- Cu4Ag3 in I4/mmm, No. 139, (100)-oriented surface, 5.7 Å thick film: HSE (remark: doubtful: the cells may differ in a second way, such as a distortion that only some of them made, so their differences needn't come from the stated change) work function Φ 4.2 eV
- Ir3Y5 in P6_3/mcm, No. 193, (0001)-oriented surface, alternate slab termination: r²SCAN work function Φ 2.9 eV
- GaV5Ge2 in I4/mcm, No. 140, (101)-oriented surface, 4.3 Å thick film: HSE work function Φ 4.3 eV
- TiScN2 in C2/m, No. 12, (31-1)-oriented surface: r²SCAN work function Φ 2.4 eV
- Au6ScY in Pmm2, No. 25, (001)-oriented surface, terminated by 2 Au, with Au beneath: r²SCAN work function Φ 4.5 eV
- Al2NiTc2Cr4B6 in Cmmm, No. 65, (010)-oriented surface, spin-paired calculation: GGA-PBEsol work function Φ 4.8 eV
- RuFe3Sr4O12 in P4/mmm, No. 123, (100)-oriented surface, terminated by a half-occupied layer of O, with Sr2Fe2O2 beneath: r²SCAN work function Φ 5.2 eV
- Ti9ScN9 in P-1, No. 2, (010)-oriented surface, terminated by a half-occupied layer of Ti, with TiN beneath: r²SCAN work function Φ 3.7 eV